Simulation summary

- NaSbO₂ (Cc, #9): r2SCAN volume of the unit cell (Z = 4) 289.0 Å³
- In₃Sc₂YSe₆ (C2/m, #12): r2SCAN volume of the unit cell 636.5 Å³, number of atoms in the cell 24
- PtLuP (P6̄m2, #187): r2SCAN volume of the unit cell 54.66 Å³, number of formula units Z 1
- Al₅Ag (Pmmm, #47): PBEsol volume of the unit cell 97.64 Å³, number of atoms in the cell 6
- Cr2Co5Ni (I4/mmm): PBEsol (remark: doubtful) volume of the unit cell (Z = 2) 165.9 Å³
- SnPbCdZnRb₄ (Cm, #8): PBEsol volume of the unit cell (16 atoms) 632.6 Å³, volume per atom 39.54 Å³
- antiperovskite AlCe₃N (Pm3̄m, #221): r2SCAN volume of the unit cell (5 atoms) 118.5 Å³
- Ni₆Mo₂Ta₁₁ (Cmmm, #65): r2SCAN volume of the unit cell 584.1 Å³, number of atoms in the cell 38
- IrRhCsSb₂ (I4̄m2, #119): r2SCAN+rVV10 volume of the unit cell 272.9 Å³, number of atoms in the cell 10, volume per atom 27.29 Å³
- CoSnSb (F-43m): PET-OMat-S (machine-learned potential) volume of the unit cell (Z = 4) 243.8 Å³
- ScSbS₃ (I4/mmm, #139): r2SCAN+rVV10 volume of the unit cell 419.2 Å³, number of formula units Z 4, volume per atom 20.96 Å³
- AlOs₃ (Fm3̄m, #225): r2SCAN volume of the unit cell 225.8 Å³, number of atoms in the cell 16
- Si₂Al (P4/mmm, #123): SOGGA volume of the unit cell 45.39 Å³, number of formula units Z 1
- WTeS (C2/m, #12): PBE+D3(BJ) volume of the unit cell (24 atoms) 502.9 Å³, volume per atom 20.96 Å³
- Ta₉IrS₂₀ (P1̄, #2): r2SCAN+rVV10 volume of the unit cell 589.2 Å³, number of atoms in the cell 30, volume per atom 19.64 Å³
- GaAl2NP2 (Imm2): PBE volume of the unit cell (12 atoms) 205.8 Å³
- YAgCs₂I₆ (P4/mmm, #123): PBEsol volume of the unit cell (10 atoms) 428.9 Å³
- InNi₄Y (F4̄3m, #216): r2SCAN volume of the unit cell 341.3 Å³, number of atoms in the cell 24
- rhombohedral Sb₂Se₃ (R3̄m, #166): PBE+D3(BJ) volume of the unit cell (hexagonal axes, Z = 3) 393.3 Å³
- NiPtCo₂ (Cmmm, #65): PET-OMat-S (machine-learned potential) volume of the unit cell (8 atoms) 98.18 Å³, volume per atom 12.27 Å³
- W₃MoS₇Te (P3m1, #156): rev-vdW-DF2 volume of the unit cell 225.1 Å³, number of formula units Z 1, volume per atom 18.76 Å³
- CdRbF₃ (P4/mbm, #127): r2SCAN+rVV10 volume of the unit cell 168.7 Å³, number of formula units Z 2
- Na₂TeF₆ (P312, #149): MS2 volume of the unit cell 133.6 Å³, number of atoms in the cell 9
- Ti₃Nb₂ZrGe₂Si (Amm2, #38): PET-OMat-S (machine-learned potential) volume of the unit cell (Z = 2) 304.4 Å³